- Mg-Pd-Zn compound Mg₃Pd₄Zn₂ (space group P3̄m1): DFT-PBEsol formation energy per atom -0.6 eV/atom
- Ba-Pd-Sn compound BaPd₄Sn₂ (space group I4/mcm): DFT-r2SCAN formation energy per atom -0.7 eV/atom